Computed values

With hybrid DFT (HSE06), we obtain for As2Se3 (arsenic triselenide) [R-3m, No. 166] a calculated band gap of 0.83 eV. Experimentally, As2Se3 (phase not stated) has an optical gap of 1.78 eV (single crystal, 298 K, photon energy where absorption coefficient is 100 cm-1).
Calculations on Ag5Tl3 [C2/m] with DFT (PBEsol) yield a calculated band gap of 0.00 eV.
With DFT (r2SCAN), we obtain for skutterudite Sn3Ir2S3 a calculated band gap of 0.96 eV.
Calculations on LaMg2GeN [Cmcm, No. 63] with hybrid DFT (HSE06) yield a calculated band gap of 0.00 eV.